First-principles data

Q: What does r2SCAN meta-GGA give for HfFeAs [P4/nmm]?
A: The antiferromagnetic-to-paramagnetic transition temperature is 1370 K, the magnetic ordering temperature in the mean-field approximation is 2210 K, the paramagnetic Curie–Weiss temperature is 2060 K, the magnon energy bandwidth is 810 meV and the fastest spin-wave speed is 25 km s⁻¹.

Task: estimate the r2SCAN meta-GGA result for YCuIn [P-62m].
Answer: vib. free energy (50 K) 23 meV/atom, vib. free energy (100 K) 18 meV/atom, vib. free energy (200 K) -6 meV/atom, vib. free energy (298 K) -42 meV/atom, vib. free energy (600 K) -194 meV/atom and vib. free energy (1000 K) -456 meV/atom

Task: estimate the optB86b-vdW result for Sr2Pt3AuGa4 [P-4m2] (+2% biaxial strain in the (001) plane).
Answer: electronic DOS in a window of about ±0.2 eV centered on the Fermi energy 0.483 states/eV per atom

Q: What does r²SCAN+rVV10 give for CdCN3H6Br3 [C2/c]?
A: The rigidity modulus is 5.5 GPa, the Young modulus is 14.7 GPa, the negative ratio of transverse to axial strain is 0.35, the volumetric mass density is 3.28 g cm⁻³, the bulk modulus B is 14.7 GPa and the A^U is 2.9.

Task: estimate the r²SCAN with HSE06 band edges result for the Va_{Ru} defect in RuPS [P2_1/c] (Δμ at the growth limit of lowest defect ΔH_f) (remark: further charges may be stable).
Answer: formation energy E_f of the defect with charge -3 for a Fermi level at the top of the valence band 6.84 eV

Task: estimate the r2SCAN meta-GGA result for Sc5CoAu4 [P4/mmm].
Answer: largest sphere-integrated spin magnetisation 1.53 μ_B

Q: What does r²SCAN+rVV10 give for NbIr2Te6 [C2/m]?
A: The absorptive part ε_2 of the interband dielectric function averaged from 800 to 2500 nm is 23.

Q: What does r2SCAN meta-GGA give for CaAl4S7 [Pmn2_1] (remark: signs depend on the cell's orientation)?
A: The piezoelectric stress constant (e15) is 0.35 C/m², the piezoelectric stress constant (e24) is 0.12 C/m², the piezoelectric stress constant (e31) is 0.22 C/m², the piezoelectric stress constant (e32) is 0.20 C/m² and the piezoelectric stress constant (e33) is 0.08 C/m².

Task: estimate the r2SCAN meta-GGA result for gamma-dimagnesium silicate (at a temperature of 600 K).
Answer: cubic anharmonic force as a percentage of the harmonic force at classical thermal displacements 19, four-phonon percentage of the total scattering rate of heat-carrying phonons 8 and coherence contribution to lattice thermal conductivity in percent 7

Q: What does r²SCAN + SOC give for electrons as charge carriers in LiH2C5O4 [P-1] (remark: The electrons are so heavy that they may hop rather than move in bands, which the calculation assumes)?
A: The max. power factor/τ (T = 300 K) is 5.8 ×10¹⁰ W/(m K² s), the max. power factor/τ (T = 600 K) is 4.1 ×10¹⁰ W/(m K² s) and the max. power factor/τ (T = 900 K) is 2.9 ×10¹⁰ W/(m K² s).

Task: estimate the r²SCAN+rVV10 with HSE06 band edges result for the S_{i} defect in SnGeS3 [P2_1/c] (Δμ at the growth limit of lowest defect ΔH_f).
Answer: formation energy for E_F in the middle of the band gap 0.95 eV

Task: estimate the SevenNet-l3i5 (machine-learned potential) result for TaIrCu3Ni [R3m].
Answer: G_Hill 55.60 GPa, Hill-averaged Young's modulus 152.0 GPa, highest Γ-point phonon frequency of the simulation cell 385.0 cm^-1, alloy formation enthalpy from the F-43m parent compounds TaIrCu4 and TaIrNi4 -7.734 meV/atom, Poisson's ratio (Voigt–Reuss–Hill average) 0.366 and polycrystalline longitudinal elastic wave velocity v_l 4.410 km s⁻¹

Task: estimate the r2SCAN meta-GGA result for a (210)-oriented surface of tetragonal dimagnesium titanate.
Answer: surface energy 1.51 J/m2

Q: What does DD-RSH-CAM with spin-orbit coupling give for matlockite-type bismuthyl chloride (cell and ions relaxed in r2SCAN+rVV10)?
A: The theoretical E_g is 3.75 eV.
Experimentally, BiOCl (P4/nmm) has a band gap of 3.2 eV (indirect).

Task: estimate the r2SCAN meta-GGA result for a-(HfO2)0.857(Ta2O5)0.114(La2O3)0.029 (remark: a learned potential made the glass).
Answer: zero-frequency dielectric constant 18.7

Task: estimate the HSE06 hybrid DFT result for CH4O7P2Pu [P-1].
Answer: theoretical direct band gap 3.28 eV

Task: estimate the r²SCAN+rVV10 with HSE06 band edges result for interstitial S in β-HgS [F-43m] (in the growth that favours it most) (remark: further charges may be stable).
Answer: formation energy E_f of the defect with charge 0 for a Fermi level at the top of the valence band 1.04 eV

Q: What does r²SCAN + SOC give for electrons as charge carriers in rock-salt tin monotelluride (remark: The undoped crystal's own electrons and holes change the coefficient by 10 μV/K or more up to 10¹⁸ per cm³ at 300 K, up to 10¹⁹ at 600 K and up to 10²⁰ at 900 K, and the second set's often at heavier doping and lower temperature too. Those values, of which some even have their sign reversed, hang on the gap, and on giving electrons and holes the same relaxation time. r2SCAN usually makes a gap too narrow. HSE06 gives these bands a gap of 0.06 eV)?
A: The maximum PF/τ at 300 K with a Seebeck coefficient of at least 100 μV/K in magnitude is 25 ×10¹⁰ W/(m K² s).

Task: estimate the DFT (PBEsol) result for Sr2GeAsSb [P-1] (remark: doubtful: it relaxed to a cell whose proportions differ from the given one's by over 8%; without LO-TO splitting).
Answer: highest phonon wavenumber at q = 0 (without LO–TO splitting) 262 cm^-1

Q: What does r²SCAN+rVV10 give for CsScCl2F2 [P4/mmm]?
A: The formation enthalpy is -3.27 eV/atom.

Q: What does r²SCAN+U give for CsBaNpO4 [I4mm]?
A: The atomic volume is 19.7 Å^3/atom.

Task: estimate the r²SCAN+rVV10 result for a-Si0.64Ba0.36O0.45N0.8 (remark: a learned potential made the glass).
Answer: gravimetric density 4.065 g cm⁻³, Young modulus 82.976 GPa, mean number of nearest neighbours around a cation 5.085, mean nearest-neighbour bond distance 2.290 angstrom and E_form -1.878 eV/atom

Task: estimate the r2SCAN meta-GGA result for NiCu4Au2 [I4/mmm].
Answer: n(Ni 3d) per atom summed over filled states 9.0, band center ε_3d − E_F of occupied Ni states -1.26 eV, n(Cu 3d) per atom summed over filled states 9.8, band center ε_3d − E_F of occupied Cu states -2.63 eV, n(Au 5d) per atom summed over filled states 9.7 and band center ε_5d − E_F of occupied Au states -4.94 eV

Task: estimate the r²SCAN+rVV10 shifted to the HSE06 gap result for K2Ce2VS6 [C2/m].
Answer: theoretical absorption onset relative to the band gap 0.04 eV, optical absorption coefficient for vertical transitions at a wavelength of 589 nm 9.5 per μm and ideal solar cell efficiency for a 0.5 μm thick absorber with direct absorption only 2.0 %